Calculated properties

HSE06 hybrid DFT run on glassy SrTiO3, Li in an interstitial position (remark: this method missed its lab check; a learned potential made the glass; only 2 of 6 sites gave a value) finished: standard deviation over sites of the vertical level above valence band (charge 0 to +1) = 0.37 eV
HSE06 hybrid DFT run on glassy AlN, Zn incorporated on the Al site (remark: this method missed its lab check in oxides; a learned potential made the glass; only 3 of 6 sites gave a value) finished: standard deviation over sites of the vertical level above valence band (charge 0 to -1) = 0.30 eV
HSE06 hybrid DFT run on glassy Hf2Si2N2O5, F incorporated on the O site (remark: this method missed its lab check in oxides; a learned potential made the glass; only 3 of 6 sites gave a value) finished: standard deviation over sites of the vertical level above valence band (charge 0 to +1) = 0.57 eV, standard deviation over sites of the vertical level above valence band (charge -1 to 0) = 0.52 eV
HSE06 hybrid DFT run on glassy Al2HfO5, Cd incorporated on the Hf site (remark: this method missed its lab check; a learned potential made the glass; only 3 of 6 sites gave a value) finished: standard deviation over sites of the vertical level above valence band (charge -2 to -1) = 0.16 eV
HSE06 hybrid DFT run on glassy Si2N2O, electrons trapped by the film itself (remark: this method missed its lab check in oxides; a learned potential made the glass) finished: standard deviation over sites of the vertical level above valence band (charge -1 to 0) = 0.73 eV, standard deviation over sites of the vertical level above valence band (charge -2 to -1) = 0.66 eV
HSE06 hybrid DFT run on glassy La2Si2O7, P incorporated on the La site (remark: this method missed its lab check; a learned potential made the glass; often inside a band) finished: standard deviation over sites of the vertical level above valence band (charge +1 to +2) = 0.26 eV
HSE06 hybrid DFT run on glassy La2O3, B incorporated on the La site (remark: this method missed its lab check; a learned potential made the glass; only 2 of 6 sites gave a value) finished: standard deviation over sites of the vertical level above valence band (charge +1 to 0) = 0.03 eV
HSE06 hybrid DFT run on amorphous Si3N4, Ti on Si's site (remark: this method missed its lab check in oxides; a learned potential made the glass) finished: standard deviation over sites of the vertical level above valence band (charge 0 to -1) = 0.37 eV, standard deviation over sites of the vertical level above valence band (charge -1 to 0) = 0.29 eV
HSE06 hybrid DFT run on glassy Al2O3, Mo incorporated on the Al site (remark: this method missed its lab check; a learned potential made the glass; often inside a band) finished: standard deviation over sites of the vertical level above valence band (charge +2 to +3) = 0.29 eV
HSE06 hybrid DFT run on glassy HfO2, Os incorporated on the Hf site (remark: this method missed its lab check; a learned potential made the glass) finished: standard deviation over sites of the vertical level above valence band (charge +2 to +1) = 0.34 eV, standard deviation over sites of the vertical level above valence band (charge +1 to +2) = 0.21 eV, standard deviation over sites of the vertical level above valence band (charge +1 to 0) = 0.13 eV, standard deviation over sites of the vertical level above valence band (charge 0 to +1) = 0.17 eV, standard deviation over sites of the vertical level above valence band (charge 0 to -1) = 0.19 eV, standard deviation over sites of the vertical level above valence band (charge -1 to 0) = 0.24 eV
HSE06 hybrid DFT run on glassy HfSiO4, electrons trapped by the film itself (remark: this method missed its lab check; a learned potential made the glass; often inside a band) finished: standard deviation over sites of the vertical level above valence band (charge -1 to -2) = 0.16 eV
HSE06 hybrid DFT run on glassy In2O3, In vacancy (remark: this method missed its lab check; a learned potential made the glass; often inside a band) finished: standard deviation over sites of the vertical level above valence band (charge -2 to -3) = 0.21 eV